Computed values

crystal & space group & functional & result \\
\hline
orthorhombic NiGe$_2$ & Pnnm & DFT (r2SCAN) & unit cell volume 92.00 Å³; number of atoms in the cell 6; volume per atom 15.33 Å³ \\
orthorhombic In$_4$TeS$_3$ & Fmm2 & r2SCAN-L & unit cell volume 902.5 Å³; number of formula units Z 4 \\
monoclinic ordered Ge$_{0.4}$Si$_{0.6}$ & C2/m & MACE-MPA-0 (machine-learned potential) & unit cell volume (20 atoms) 429.0 Å³ \\
rhombohedral ordered SnS$_{0.8}$Te$_{0.2}$ & R$\bar{3}$m & DFT (r2SCAN) & unit cell volume (hexagonal axes) 778.0 Å³; number of atoms in the cell 30 \\
tetragonal Ba$_2$MgS$_2$Cl$_2$ & I4/mmm & PET-OMat-S+D3(BJ) (machine-learned potential) & unit cell volume (Z = 2) 383.9 Å³ \\
rhombohedral LaCuAl$_4$Ge$_2$ & R$\bar{3}$m & DFT (r2SCAN) & unit cell volume (hexagonal axes) 475.2 Å³; number of formula units Z 3 \\
orthorhombic DyTaN$_2$ & Pnma & DFT (r2SCAN) & unit cell volume 199.8 Å³; number of atoms in the cell 16; volume per atom 12.49 Å³ \\
hexagonal LaMg$_4$Cu & P$\bar{6}$2m & DFT (r2SCAN) & unit cell volume 419.0 Å³; number of atoms in the cell 18; volume per atom 23.28 Å³ \\
rhombohedral LaScP$_2$ & R$\bar{3}$m & rMS-RPBEl & unit cell volume (hexagonal axes) 279.9 Å³; number of formula units Z 3 \\
tetragonal TiWAl$_2$ & P4/mmm & r2SCAN+rVV10 & unit cell volume (4 atoms) 62.12 Å³ \\
MnP-type NiSi & Pnma & SevenNet-0 (machine-learned potential) & unit cell volume 97.48 Å³; number of atoms in the cell 8; volume per atom 12.18 Å³ \\
tetragonal In$_3$GaTe$_4$ & I$\bar{4}$2m & DFT (PBEsol) & unit cell volume 471.7 Å³; number of formula units Z 2; volume per atom 29.48 Å³ \\
LiAg3O2 & R-3m & DFT (r2SCAN) & unit cell volume (hexagonal axes) 291.4 Å³; number of atoms in the cell 18 \\
D022 VAl$_3$ & - & MACE-MPA-0 (machine-learned potential) & unit cell volume (8 atoms) 113.8 Å³; volume per atom 14.23 Å³ \\
cubic MgZrRu$_4$ & F$\bar{4}$3m & DFT (PBEsol) & unit cell volume 377.7 Å³; number of atoms in the cell 24 \\
monoclinic C$_2$H$_6$Se$_6$ & P2$_1$/c & HSE06+D3 & unit cell volume 576.7 Å³; number of atoms in the cell 28 \\